We ran PBEsol+DMFT on VCo4Ga3 (Cmcm) and found that its electronic heat capacity coefficient γ is 42.040 mJ/(mol K²).